Simulation summary

We ran r2SCAN on Ca2 Ge4 Pd3 Rh1 (P4̄m2) (remark: metallic, and in good metals electrons carry most of the heat) and found that its K/μ is 2.91, its speed of sound (longitudinal) is 4.68 km/s, its S-wave velocity V_S is 2.27 km/s, its Debye sound velocity v_D is 2.55 km/s, its characteristic Debye temperature Θ is 288 K and its lower limit of lattice thermal conductivity is 0.74 W/m·K.
When Sb2 Se1 Te2 (R3m) is calculated with r2SCAN+rVV10, the phonon cut-off frequency ν_max is 182 cm^-1, the average phonon frequency ⟨ω⟩ is 92 cm^-1, the Θ_D from the first moment of the phonon DOS is 176 K, the largest phonon band gap is 0 cm^-1, the phonon zero-point energy E_ZP is 17.1 meV per atom and the constant-volume specific heat (Cv, 298 K) is 0.212 J g⁻¹ K⁻¹.